First-principles data

- Cu1 Pd4 Sn1 [#12]: r²SCAN σ_abs/V for a small spherical nanoparticle in water at λ = 400–700 nm 23 μm²/μm³, σ_abs/V for a small spherical nanoparticle in water at λ = 700–1350 nm 5.0 μm²/μm³
- single-layer PtSe₂ on a Cd (0001) electrode: r2SCAN+rVV10 unrelaxed work of separation W_sep 0.567 J/m^2, monolayer–substrate separation 3.02 Å, contact work function 3.89 eV, sheet-induced vacuum level shift 0.744 eV
- Fe1 Hf2 Rh1 [#123]: r²SCAN zz component of the Hf electric-field-gradient tensor in its principal axis system 1.21 ×10²¹ V/m², (Vxx − Vyy)/Vzz at the Hf site 0.53, absolute value of the nuclear quadrupole coupling constant of hafnium 98.7 MHz, highest Hf NQR frequency 20.5 MHz, zz component of the Fe electric-field-gradient tensor in its principal axis system -1.08 ×10²¹ V/m², (Vxx − Vyy)/Vzz at the Fe site 0.00
- Ti3NiAl2N [Fd-3m]: r²SCAN rigidity modulus 135 GPa, Young's modulus E 323 GPa, Poisson's coefficient ν 0.20, ρ_calc 4.95 g/cm3, B 177 GPa, universal anisotropy 0.00